Formula, Symmetry, Functional, Conventional cell volume (8 atoms) [Å³]
ordered W0.5Mo0.5N, "P3m1, No. 156", PET-MAD-S 1.6 (machine-learned potential), 80.58